Computed values

AgSi (space group P21/m)
functional: r²SCAN
D_calc: 6.418 g/cm^3
avg. NN distance r_NN: 2.446 Å
a: 4.336 Å
cell parameter along the b axis: 3.759 Å
c: 4.585 Å
cell angle beta (conventional cell): 109.7 °

Mg2SnPBr3 (space group P-3m1, #164)
functional: r2SCAN+rVV10
D_calc: 4.15 g/cm^3
ΔE vs. competing phases: 22 meV per atom
atomisation energy per atom: 3.35 eV/atom
DOS at the Fermi level: 0.10 per eV per atom

non-crystalline HfO2-ZrO2-Ta2O5 (molar ratio 45.7:40:14.3)
functional: r2SCAN+rVV10
remark: a learned potential made the glass
material density: 7.733 g/cm^3
Young's modulus: 132.800 GPa
average coordination number of the cations: 6.333
average bond length: 2.088 Å
energy of formation ΔE_f: -3.513 eV/atom

L12 NiPt3 (space group Pm-3m, #221)
functional: r²SCAN
D_calc: 18.73 g/cm^3
ΔE vs. competing phases: 13 meV per atom
atomisation energy per atom: 5.51 eV/atom
DOS at the Fermi level: 1.30 per eV per atom

Ba2CuCl6 (space group I4/mmm, #139)
functional: r²SCAN
D_calc: 4.029 g/cm^3
avg. NN distance r_NN: 2.694 Å
a: 4.968 Å
c: 18.40 Å
average distance from the Cl site to the atoms in its nearest-neighbour shell: 3.175 Å

Ti2CrRh (space group P4/mmm, #123)
functional: r²SCAN
D_calc: 7.25 g/cm^3
ΔE vs. competing phases: 30 meV per atom
atomisation energy per atom: 5.04 eV/atom
DOS at the Fermi level: 0.49 per eV per atom

TiTa3Os4Ir4Zn3Al (space group P-43m)
functional: r²SCAN
D_calc: 16.62 g/cm^3
atomisation energy per atom: 6.67 eV/atom
DOS at the Fermi level: 0.01 per eV per atom

non-crystalline Al0.42Si0.36Hf0.22O1.28N0.34
functional: r2SCAN+rVV10
remark: a learned potential made the glass
material density: 4.57 g/cm^3

Ba8Sr3CaW4O24 (space group P-1, #2)
functional: r²SCAN
D_calc: 6.71 g/cm^3

LaMn3AlN4 (space group C2/m, #12)
functional: r²SCAN
D_calc: 5.94 g/cm^3
ΔE vs. competing phases: 34 meV per atom
atomisation energy per atom: 5.04 eV/atom
DOS at the Fermi level: 0.18 per eV per atom

Ba3SiSe5 (space group I4/mcm, #140)
functional: SCAN
D_calc: 5.07 g/cm^3
lab value: Ba3SiSe5 (orthorhombic, Pnma): density 5.035 g/cm³ (calculated from X-ray cell)

Y2ZrGeTe6 (space group Pmn2_1, #31)
functional: r2SCAN+rVV10
D_calc: 6.46 g/cm^3
ΔE vs. competing phases: 108 meV per atom
atomisation energy per atom: 4.45 eV/atom
DOS at the Fermi level: 0.04 per eV per atom

VOSe (space group C2/m, #12)
functional: r2SCAN+rVV10
D_calc: 5.02 g/cm^3
ΔE vs. competing phases: 56 meV per atom
atomisation energy per atom: 5.23 eV/atom
DOS at the Fermi level: 0.31 per eV per atom

SrZnBi2 (space group Cmcm, #63)
functional: r2SCAN+rVV10
D_calc: 8.21 g/cm^3
ΔE vs. competing phases: 180 meV per atom
atomisation energy per atom: 2.56 eV/atom
DOS at the Fermi level: 0.42 per eV per atom

BiInSe3 (space group R3m, #160)
functional: r2SCAN+rVV10
D_calc: 6.83 g/cm^3
ΔE vs. competing phases: 4 meV per atom
atomisation energy per atom: 3.19 eV/atom

Sc5Te8 (space group C2/m, #12)
functional: r²SCAN
D_calc: 5.16 g/cm^3
ΔE vs. competing phases: 28 meV per atom
atomisation energy per atom: 4.30 eV/atom
DOS at the Fermi level: 0.30 per eV per atom